[PBEsol against the same mixture relaxed again] Ta30Ir7Cu3 in Pmmm, compare: mixture: PBEsol energy relative to the mixture of competing phases = 31 meV/atom